| Formula | Space group | Case | Method | Remark | Result |
|---|---|---|---|---|---|
| cubic ZrO2(111)/Zn2SnO4(101) [spinel (111)] interface | - | - | r²SCAN+rVV10 | - | ideal work of separation (W_sep) 0.88 J m⁻²; shortest interatomic distance across the interface 1.86 Å; interface dipole barrier -0.71 eV |
| LiZnAs | No. 166 | - | r²SCAN+rVV10 | - | harmonic mean of the directional hole effective masses 0.219 m_e |
| TiVO4 | No. 119 | biaxial ε∥ = +1.5%, (001) plane | r²SCAN | - | V/N 11.2 Å^3/atom |
| Pd(SO4)2 | No. 12 | - | r²SCAN+rVV10 | - | phonon contribution to the Helmholtz free energy (T = 50 K) 95 meV per atom; phonon contribution to the Helmholtz free energy (T = 100 K) 94 meV per atom; phonon contribution to the Helmholtz free energy (T = 200 K) 85 meV per atom; phonon contribution to the Helmholtz free energy (T = 298 K) 71 meV per atom; phonon contribution to the Helmholtz free energy (T = 600 K) -3 meV per atom; phonon contribution to the Helmholtz free energy (T = 1000 K) -151 meV per atom |
| Sr7Mn4O15 | No. 14 | - | HSE | - | calculated minimum vertical gap between the valence and conduction bands 3.86 eV |
| CaMgSn6 | No. 123 | - | r²SCAN | - | Fermi-level density of states 0.35 per eV per atom |
| BaRh2Ge2 | No. 139 | - | revTPSS | - | formation energy per atom -0.75 eV atom⁻¹ |
| Rh2CoIn | I4/mmm | - | PBEsol+DMFT | - | highest long-lived on-site d-electron moment in the paramagnetic (PM) phase 1.816 μ_B; largest instantaneous d-shell moment m_inst 1.993 μ_B |
| Zr2CuN | No. 63 | - | r²SCAN | - | elastic stiffness constant C44 80.4 GPa; elastic stiffness constant C55 92.0 GPa; elastic stiffness constant C66 33.6 GPa |
| PtGe(001)/FeS2(100) contact | - | - | r²SCAN+rVV10 with HSE06 band edges | this method failed a lab check: a barrier's change between two metals on one substrate | electron barrier height 0.66 eV; hole barrier height 1.58 eV |
| Sc3RhGa2AlSn2 | Amm2 | - | r²SCAN | - | EFG tensor eigenvalue Vzz for Rh -3.03 ×10²¹ V/m²; asymmetry parameter η of the Rh EFG tensor 0.18; EFG tensor eigenvalue Vzz for Ga -8.42 ×10²¹ V/m²; asymmetry parameter η of the Ga EFG tensor 0.25; Ga quadrupolar coupling constant CQ (absolute value) 34.8 MHz; maximum gallium nuclear quadrupole resonance (NQR) frequency 17.6 MHz |
| MnAl | No. 221 | substitutional chromium impurity at the aluminum site, 1 of 16 replaced | GGA-PBEsol | doubtful | DOS near EF (about ±0.4 eV) 0.964 states/eV per atom; spin polarization near EF -74.92 %; M_tot per cell 26.84 μ_B; largest local spin magnetic moment μ_spin 1.790 μ_B |